Simulation summary

crystal, symmetry, theory, result
Cs3Rb2Br2I3, No. 139, PET-OMAD-S (machine-learned potential), cell volume 986.0 Å³; number of formula units Z 2; volume per atom 49.30 Å³
La3HF2Cl6, No. 8, HSE06+D3(BJ), unit cell volume 543.0 Å³; number of formula units Z 2
Zn8Ge3SiO16, No. 115, HSEsol, unit cell volume 277.8 Å³; number of atoms in the cell 28
MoRu3, No. 194, r²SCAN, unit cell volume (Z = 2) 111.8 Å³
Na2MnTa3O8, R3m, PBEsol, "cell volume (hexagonal axes, 42 atoms) 520.2 Å³"
lithium manganese(II) phosphate (LiMnPO4), No. 9, r2SCAN+U, conventional cell volume 352.0 Å³; number of formula units Z 4; volume per atom 12.57 Å³
LaIrAl, Pnma, r²SCAN, conventional cell volume (Z = 4) 251.4 Å³
Cs3RbBr4, No. 65, r2SCAN+rVV10, unit cell volume 725.9 Å³; number of formula units Z 2
MgAl2CS2, No. 164, PBE, volume of the conventional unit cell 95.52 Å³; number of formula units Z 1; volume per atom 15.92 Å³
NbAgGa2, P4/mmm, r²SCAN, unit cell volume (4 atoms) 64.68 Å³
Sb2Se2S, No. 160, rev-vdW-DF2, "conventional cell volume (hexagonal axes, 15 atoms) 391.6 Å³"
Ba5As2OTe, No. 123, vdW-DF3-opt1, conventional cell volume (9 atoms) 314.0 Å³
Zn3CdTe4, P-43m, AM05, cell volume (8 atoms) 238.0 Å³
GeSi3O8, No. 65, PBEsol, unit cell volume 197.7 Å³; number of formula units Z 2
Hf5SSe9, No. 8, PET-OMat-S+D3(BJ) (machine-learned potential), volume of the conventional unit cell (30 atoms) 721.1 Å³
Ti3NiN, No. 63, PBEsol, unit cell volume 248.3 Å³; number of atoms in the cell 20